Calculated properties

WV2CrN4 (Cmmm)
functional: DFT (PBEsol)
unit cell volume: 142.9 Å³
number of atoms in the cell: 16
volume per atom: 8.931 Å³

Mg2HgZn2Te5 (Imm2)
functional: HSE06 hybrid DFT
unit cell volume (20 atoms): 641.7 Å³

GaAlS3 (R3c)
functional: DFT (PBEsol)
cell volume (hexagonal axes, Z = 6): 525.0 Å³

Ba2Bi (I4/mmm)
functional: CHGNet 0.3.0 (machine-learned potential)
cell volume (Z = 4): 570.9 Å³

Ni3Sn2Pb (R32)
functional: DFT (PBEsol)
cell volume V (hexagonal axes): 622.1 Å³
number of atoms in the cell: 36
volume per atom: 17.28 Å³

Sc4Pd3Pt (Im-3m)
functional: DFT (PBEsol)
cell volume (16 atoms): 278.1 Å³
volume per atom: 17.38 Å³

tungsten monophosphide (WP) (P-6m2)
functional: DFT (PBE)
volume of the conventional unit cell (Z = 1): 29.32 Å³
volume per atom: 14.66 Å³

Pb5HgS3Te3 (P3m1)
functional: r2SCAN meta-GGA
conventional cell volume: 357.2 Å³
number of formula units Z: 1
volume per atom: 29.77 Å³

CaFe2O4 (Cmcm)
functional: r2SCAN+U
unit-cell volume: 299.9 Å³
number of atoms in the cell: 28

Sc3Co2Si4 (C2/m)
functional: MACE-MPA-0 (machine-learned potential)
unit cell volume: 275.5 Å³
number of atoms in the cell: 18
volume per atom: 15.30 Å³

IrIn31Sb32 (P-43m)
functional: r2SCAN+rVV10
unit cell volume: 2201 Å³
number of atoms in the cell: 64

VPtNi (C2/c)
functional: SevenNet-0 (machine-learned potential)
volume of the conventional unit cell (Z = 4): 156.3 Å³
volume per atom: 13.02 Å³

Zn2BeO3 (Cmc2_1)
functional: HSE06 hybrid DFT
volume of the unit cell: 237.4 Å³
number of atoms in the cell: 24

FeNiPd2As2 (P-4m2)
functional: r2SCAN meta-GGA
unit cell volume: 84.54 Å³
number of formula units Z: 1

Cr3Si-type Mo3Os
functional: DFT (PBE)
unit cell volume (Z = 2): 123.9 Å³
volume per atom: 15.49 Å³

Sn3S4Te2 (P3m1)
functional: r2SCAN+rVV10
cell volume: 234.5 Å³
number of formula units Z: 1